Computed values

| crystal | symmetry | method | spectral width of the hyperbolic regime [eV] | mean imaginary dielectric constant ε₂ due to interband transitions at wavelengths of 800 to 2500 nm |
|---|---|---|---|---|
| AgGa3Al12 | P4/mmm | r2SCAN | 0.00 | 97 |